{"formula": "tetragonal WCaO4", "case": "niobium substituting for tungsten (Nb_W)", "xc": "r2SCAN with HSE06 band edges", "remark": "further charges may be stable", "zero phonon line (electron capture at charge 0) [eV]": 4.20, "relaxation energy (electron capture at charge 0) [eV]": 1.25, "mean phonon energy (electron capture at charge 0) [meV]": 55, "lower bound on the Huang Rhys factor (electron capture at charge 0)": 22.6, "classical barrier to nonradiative capture (electron capture at charge 0) [eV]": 1.75, "emission peak if radiative (electron capture at charge 0) [eV]": 2.96}
{"formula": "KSnPS4", "sg": "P21/c", "case": "In on Sn's site", "xc": "r2SCAN with HSE06 band edges", "zero phonon line (electron capture at charge 0) [eV]": 1.45, "relaxation energy (electron capture at charge 0) [eV]": 0.89, "mean phonon energy (electron capture at charge 0) [meV]": 24, "lower bound on the Huang Rhys factor (electron capture at charge 0)": 36.9, "classical barrier to nonradiative capture (electron capture at charge 0) [eV]": 0.09, "emission peak if radiative (electron capture at charge 0) [eV]": 0.56}
{"formula": "Ti3O3N2", "sg": "Cm, #8", "case": "titanium self-interstitial (Ti_i)", "xc": "r2SCAN with HSE06 band edges", "zero phonon line (hole capture at charge +3) [eV]": 2.00, "relaxation energy (hole capture at charge +3) [eV]": 0.50, "mean phonon energy (hole capture at charge +3) [meV]": 73, "lower bound on the Huang Rhys factor (hole capture at charge +3)": 6.9, "classical barrier to nonradiative capture (hole capture at charge +3) [eV]": 1.11, "emission peak if radiative (hole capture at charge +3) [eV]": 1.50}
{"formula": "diamond (C)", "case": "substitutional sodium impurity (Na_C)", "xc": "DD-RSH-CAM", "zero phonon line (hole capture at charge -1) [eV]": 3.62, "relaxation energy (hole capture at charge -1) [eV]": 0.10, "mean phonon energy (hole capture at charge -1) [meV]": 104, "classical barrier to nonradiative capture (hole capture at charge -1) [eV]": 29.85, "emission peak if radiative (hole capture at charge -1) [eV]": 3.51, "emission width at 300 K (hole capture at charge -1) [eV]": 0.25}
{"formula": "Bi2TeO6", "sg": "P21/c, #14", "case": "hydrogen at an interstitial site (H_i)", "xc": "r2SCAN with HSE06 band edges", "remark": "further charges may be stable", "zero phonon line (hole capture at charge -1) [eV]": 2.66, "relaxation energy (hole capture at charge -1) [eV]": 1.22, "mean phonon energy (hole capture at charge -1) [meV]": 59, "classical barrier to nonradiative capture (hole capture at charge -1) [eV]": 0.43, "emission peak if radiative (hole capture at charge -1) [eV]": 1.45, "emission width at 300 K (hole capture at charge -1) [eV]": 0.70}
{"formula": "WBa2O5", "sg": "Pnma, #62", "case": "oxygen vacancy (V_O), site at 0 0 0, multiplicity 4, Wyckoff letter a", "xc": "DD-RSH-CAM", "remark": "further charges may be stable", "zero phonon line (hole capture at charge +1) [eV]": 4.57, "relaxation energy (hole capture at charge +1) [eV]": 1.41, "mean phonon energy (hole capture at charge +1) [meV]": 67, "lower bound on the Huang Rhys factor (hole capture at charge +1)": 21.0, "classical barrier to nonradiative capture (hole capture at charge +1) [eV]": 1.77, "emission peak if radiative (hole capture at charge +1) [eV]": 3.16}
{"formula": "B6P", "sg": "R-3m", "case": "S on P's site", "xc": "r2SCAN with HSE06 band edges", "zero phonon line (hole capture at charge 0) [eV]": 1.74, "relaxation energy (hole capture at charge 0) [eV]": 0.40, "mean phonon energy (hole capture at charge 0) [meV]": 39, "lower bound on the Huang Rhys factor (hole capture at charge 0)": 10.2, "classical barrier to nonradiative capture (hole capture at charge 0) [eV]": 1.12, "emission peak if radiative (hole capture at charge 0) [eV]": 1.34}
{"formula": "GaZn3AgS5", "sg": "P1, #1", "case": "promethium substituting for silver (Pm_Ag), site at 0 0 0, multiplicity 1, Wyckoff letter a", "xc": "r2SCAN with HSE06 band edges", "remark": "further charges may be stable", "zero phonon line (hole capture at charge +1) [eV]": 2.23, "relaxation energy (hole capture at charge +1) [eV]": 0.25, "mean phonon energy (hole capture at charge +1) [meV]": 28, "lower bound on the Huang Rhys factor (hole capture at charge +1)": 8.6, "classical barrier to nonradiative capture (hole capture at charge +1) [eV]": 4.03, "emission peak if radiative (hole capture at charge +1) [eV]": 1.99}
{"formula": "C2H10As2N2O4", "sg": "C2/c, #15", "case": "chlorine substituting for oxygen (Cl_O), frac. coords [0.2, 0.1, 0.2], Wyckoff symbol 8f", "xc": "r2SCAN+rVV10 with HSE06 band edges", "zero phonon line (electron capture at charge 0) [eV]": 2.64, "relaxation energy (electron capture at charge 0) [eV]": 2.12, "mean phonon energy (electron capture at charge 0) [meV]": 41, "classical barrier to nonradiative capture (electron capture at charge 0) [eV]": 0.03}
{"formula": "chalcopyrite MgGeAs2", "case": "germanium vacancy (V_Ge)", "xc": "r2SCAN with HSE06 band edges", "remark": "further charges may be stable", "zero phonon line (hole capture at charge -2) [eV]": 1.16, "relaxation energy (hole capture at charge -2) [eV]": 0.57, "mean phonon energy (hole capture at charge -2) [meV]": 9, "lower bound on the Huang Rhys factor (hole capture at charge -2)": 64.3, "classical barrier to nonradiative capture (hole capture at charge -2) [eV]": 0.15, "emission peak if radiative (hole capture at charge -2) [eV]": 0.59}
{"formula": "Ho2Si4CN6", "sg": "P21/c", "case": "Ho vacancy, site 4e at 0.17 0.07 0.91", "xc": "r2SCAN with HSE06 band edges", "zero phonon line (electron capture at charge -2) [eV]": 2.61, "relaxation energy (electron capture at charge -2) [eV]": 0.69, "mean phonon energy (electron capture at charge -2) [meV]": 77, "lower bound on the Huang Rhys factor (electron capture at charge -2)": 9.0, "classical barrier to nonradiative capture (electron capture at charge -2) [eV]": 1.34, "emission peak if radiative (electron capture at charge -2) [eV]": 1.92}
{"formula": "Sr6Y2Al4O15", "sg": "C2, #5", "case": "Mn replacing Y", "xc": "r2SCAN with HSE06 band edges", "zero phonon line (hole capture at charge -1) [eV]": 2.86, "relaxation energy (hole capture at charge -1) [eV]": 1.40, "mean phonon energy (hole capture at charge -1) [meV]": 56, "lower bound on the Huang Rhys factor (hole capture at charge -1)": 25.1, "classical barrier to nonradiative capture (hole capture at charge -1) [eV]": 0.38, "emission peak if radiative (hole capture at charge -1) [eV]": 1.46}
{"formula": "LiNaB2N2H10", "sg": "P-1, #2", "case": "boron vacancy (V_B), Wyckoff site 2i, x = 0.36, y = 0.69, z = 0.7", "xc": "r2SCAN with HSE06 band edges", "zero phonon line (hole capture at charge -1) [eV]": 3.70, "relaxation energy (hole capture at charge -1) [eV]": 2.53, "emission peak if radiative (hole capture at charge -1) [eV]": 1.17, "emission width at 300 K (hole capture at charge -1) [eV]": 0.99}
{"formula": "wollastonite-1A (CaSiO3)", "case": "chlorine substituting for oxygen (Cl_O), Wyckoff site 2i, x = 0.24, y = 0.63, z = 0.52", "xc": "r2SCAN with HSE06 band edges", "zero phonon line (hole capture at charge -1) [eV]": 4.79, "relaxation energy (hole capture at charge -1) [eV]": 1.75, "emission peak if radiative (hole capture at charge -1) [eV]": 3.04, "emission width at 300 K (hole capture at charge -1) [eV]": 0.84}
{"formula": "ZnAu2F8", "sg": "P21/c", "case": "interstitial Au", "xc": "r2SCAN with HSE06 band edges", "zero phonon line (hole capture at charge 0) [eV]": 2.72, "relaxation energy (hole capture at charge 0) [eV]": 0.51, "mean phonon energy (hole capture at charge 0) [meV]": 58, "lower bound on the Huang Rhys factor (hole capture at charge 0)": 8.9, "classical barrier to nonradiative capture (hole capture at charge 0) [eV]": 2.39, "emission peak if radiative (hole capture at charge 0) [eV]": 2.21}
{"formula": "CsTmZnSe3", "sg": "Cmcm", "case": "Ni on Zn's site", "xc": "r2SCAN+rVV10 with HSE06 band edges", "zero phonon line (electron capture at charge 0) [eV]": 1.55, "relaxation energy (electron capture at charge 0) [eV]": 0.40, "mean phonon energy (electron capture at charge 0) [meV]": 18, "lower bound on the Huang Rhys factor (electron capture at charge 0)": 21.9, "classical barrier to nonradiative capture (electron capture at charge 0) [eV]": 0.83, "emission peak if radiative (electron capture at charge 0) [eV]": 1.15}
{"formula": "LuBiB2O6", "sg": "R-3, #148", "case": "nitrogen substituting for oxygen (N_O)", "xc": "r2SCAN with HSE06 band edges", "remark": "further charges may be stable", "zero phonon line (electron capture at charge 0) [eV]": 3.60, "relaxation energy (electron capture at charge 0) [eV]": 1.17, "mean phonon energy (electron capture at charge 0) [meV]": 69, "lower bound on the Huang Rhys factor (electron capture at charge 0)": 17.0, "classical barrier to nonradiative capture (electron capture at charge 0) [eV]": 1.27, "emission peak if radiative (electron capture at charge 0) [eV]": 2.44}
{"formula": "ordered Hf0.25Zr0.75O2", "sg": "P1, #1", "case": "niobium substituting for hafnium (Nb_Hf)", "xc": "r2SCAN with HSE06 band edges", "zero phonon line (hole capture at charge 0) [eV]": 3.81, "relaxation energy (hole capture at charge 0) [eV]": 0.86, "mean phonon energy (hole capture at charge 0) [meV]": 76, "lower bound on the Huang Rhys factor (hole capture at charge 0)": 11.3, "emission peak if radiative (hole capture at charge 0) [eV]": 2.95}
{"formula": "ordered In0.5Al0.5N", "sg": "I-42d, #122", "case": "carbon substituting for nitrogen (C_N)", "xc": "r2SCAN with HSE06 band edges", "zero phonon line (hole capture at charge -1) [eV]": 1.47, "relaxation energy (hole capture at charge -1) [eV]": 0.40, "mean phonon energy (hole capture at charge -1) [meV]": 59, "lower bound on the Huang Rhys factor (hole capture at charge -1)": 6.8}
{"formula": "Ca5Ge3O11", "sg": "P-1, #2", "case": "calcium antisite on the germanium site (Ca_Ge), Wyckoff site 2i, x = 0.45, y = 0.43, z = 0.27", "xc": "r2SCAN with HSE06 band edges", "remark": "further charges may be stable", "zero phonon line (electron capture at charge -1) [eV]": 2.41, "relaxation energy (electron capture at charge -1) [eV]": 1.31, "mean phonon energy (electron capture at charge -1) [meV]": 51, "lower bound on the Huang Rhys factor (electron capture at charge -1)": 25.5, "classical barrier to nonradiative capture (electron capture at charge -1) [eV]": 0.23, "emission peak if radiative (electron capture at charge -1) [eV]": 1.10}
{"formula": "SnSrTeO6", "sg": "P312, #149", "case": "tin antisite on the tellurium site (Sn_Te)", "xc": "r2SCAN with HSE06 band edges", "remark": "further charges may be stable", "zero phonon line (electron capture at charge -1) [eV]": 1.93, "relaxation energy (electron capture at charge -1) [eV]": 1.19, "mean phonon energy (electron capture at charge -1) [meV]": 48, "lower bound on the Huang Rhys factor (electron capture at charge -1)": 24.7, "classical barrier to nonradiative capture (electron capture at charge -1) [eV]": 0.12, "emission peak if radiative (electron capture at charge -1) [eV]": 0.74}
{"formula": "Al4CdAs4Se", "sg": "R3m, #160", "case": "selenium vacancy (V_Se)", "xc": "r2SCAN with HSE06 band edges", "remark": "further charges may be stable", "zero phonon line (hole capture at charge -1) [eV]": 1.72, "relaxation energy (hole capture at charge -1) [eV]": 0.36, "mean phonon energy (hole capture at charge -1) [meV]": 18, "lower bound on the Huang Rhys factor (hole capture at charge -1)": 20.0, "classical barrier to nonradiative capture (hole capture at charge -1) [eV]": 1.29, "emission peak if radiative (hole capture at charge -1) [eV]": 1.36}
{"formula": "MoErO4Cl", "sg": "C2/m, #12", "case": "hydrogen at an interstitial site (H_i)", "xc": "r2SCAN with HSE06 band edges", "zero phonon line (hole capture at charge 0) [eV]": 2.62, "relaxation energy (hole capture at charge 0) [eV]": 1.23, "mean phonon energy (hole capture at charge 0) [meV]": 74, "lower bound on the Huang Rhys factor (hole capture at charge 0)": 16.6, "classical barrier to nonradiative capture (hole capture at charge 0) [eV]": 0.39, "emission peak if radiative (hole capture at charge 0) [eV]": 1.39}
{"formula": "MgCN2", "sg": "R-3m, #166", "case": "sulfur substituting for nitrogen (S_N)", "xc": "r2SCAN with HSE06 band edges", "zero phonon line (hole capture at charge 0) [eV]": 2.81, "relaxation energy (hole capture at charge 0) [eV]": 1.88, "mean phonon energy (hole capture at charge 0) [meV]": 77, "lower bound on the Huang Rhys factor (hole capture at charge 0)": 24.4, "classical barrier to nonradiative capture (hole capture at charge 0) [eV]": 0.12}
{"formula": "ferroelectric orthorhombic HfO2", "case": "tungsten substituting for hafnium (W_Hf)", "xc": "HSE06", "remark": "further charges may be stable", "zero phonon line (hole capture at charge 0) [eV]": 3.22, "relaxation energy (hole capture at charge 0) [eV]": 0.93, "mean phonon energy (hole capture at charge 0) [meV]": 76, "lower bound on the Huang Rhys factor (hole capture at charge 0)": 12.4, "classical barrier to nonradiative capture (hole capture at charge 0) [eV]": 1.40, "emission peak if radiative (hole capture at charge 0) [eV]": 2.29}
{"formula": "double perovskite InBa2SbO6", "case": "potassium substituting for barium (K_Ba)", "xc": "r2SCAN with HSE06 band edges", "remark": "further charges may be stable", "zero phonon line (electron capture at charge 0) [eV]": 2.04, "relaxation energy (electron capture at charge 0) [eV]": 0.90, "mean phonon energy (electron capture at charge 0) [meV]": 49, "lower bound on the Huang Rhys factor (electron capture at charge 0)": 18.5, "classical barrier to nonradiative capture (electron capture at charge 0) [eV]": 0.37, "emission peak if radiative (electron capture at charge 0) [eV]": 1.15}
{"formula": "alpha-Ge3N4", "case": "nitrogen vacancy (V_N), crystallographic site 6c, frac. coords. [0.0, 0.68, 0.04]", "xc": "r2SCAN with HSE06 band edges", "remark": "further charges may be stable", "zero phonon line (electron capture at charge +1) [eV]": 1.94, "relaxation energy (electron capture at charge +1) [eV]": 0.70, "mean phonon energy (electron capture at charge +1) [meV]": 65, "lower bound on the Huang Rhys factor (electron capture at charge +1)": 10.7, "classical barrier to nonradiative capture (electron capture at charge +1) [eV]": 0.55, "emission peak if radiative (electron capture at charge +1) [eV]": 1.25}
{"formula": "ULi4O5", "sg": "I4/m, #87", "case": "fluorine substituting for oxygen (F_O), 8h site at (0.09, 0.71, 0)", "xc": "r2SCAN with HSE06 band edges", "zero phonon line (hole capture at charge 0) [eV]": 2.54, "relaxation energy (hole capture at charge 0) [eV]": 0.84, "mean phonon energy (hole capture at charge 0) [meV]": 86, "lower bound on the Huang Rhys factor (hole capture at charge 0)": 9.8, "classical barrier to nonradiative capture (hole capture at charge 0) [eV]": 0.85, "emission peak if radiative (hole capture at charge 0) [eV]": 1.70}
{"formula": "SnSrO3", "sg": "Cmcm, #63", "case": "tin antisite on the strontium site (Sn_Sr)", "xc": "r2SCAN with HSE06 band edges", "zero phonon line (hole capture at charge 0) [eV]": 2.25, "relaxation energy (hole capture at charge 0) [eV]": 0.74, "mean phonon energy (hole capture at charge 0) [meV]": 55, "lower bound on the Huang Rhys factor (hole capture at charge 0)": 13.4, "classical barrier to nonradiative capture (hole capture at charge 0) [eV]": 0.76, "emission peak if radiative (hole capture at charge 0) [eV]": 1.51}
{"formula": "InRb6P3S14", "sg": "C2/c, #15", "case": "arsenic substituting for sulfur (As_S), frac. coords [0.13, 0.39, 0.24], Wyckoff symbol 8f", "xc": "r2SCAN+rVV10 with HSE06 band edges", "zero phonon line (hole capture at charge -1) [eV]": 1.80, "relaxation energy (hole capture at charge -1) [eV]": 0.49, "mean phonon energy (hole capture at charge -1) [meV]": 38, "lower bound on the Huang Rhys factor (hole capture at charge -1)": 13.0, "classical barrier to nonradiative capture (hole capture at charge -1) [eV]": 0.88, "emission peak if radiative (hole capture at charge -1) [eV]": 1.31}
{"formula": "BaSbO4B", "sg": "Pnma, #62", "case": "tellurium substituting for antimony (Te_Sb)", "xc": "r2SCAN with HSE06 band edges", "zero phonon line (electron capture at charge 0) [eV]": 2.47, "relaxation energy (electron capture at charge 0) [eV]": 1.38, "mean phonon energy (electron capture at charge 0) [meV]": 48, "lower bound on the Huang Rhys factor (electron capture at charge 0)": 28.4, "classical barrier to nonradiative capture (electron capture at charge 0) [eV]": 0.22, "emission peak if radiative (electron capture at charge 0) [eV]": 1.09}
{"formula": "orthorhombic Mo3Sc2O12", "case": "molybdenum antisite on the scandium site (Mo_Sc)", "xc": "r2SCAN with HSE06 band edges", "remark": "further charges may be stable", "zero phonon line (electron capture at charge +2) [eV]": 2.67, "relaxation energy (electron capture at charge +2) [eV]": 0.64, "mean phonon energy (electron capture at charge +2) [meV]": 97, "lower bound on the Huang Rhys factor (electron capture at charge +2)": 6.6, "classical barrier to nonradiative capture (electron capture at charge +2) [eV]": 1.60, "emission peak if radiative (electron capture at charge +2) [eV]": 2.03}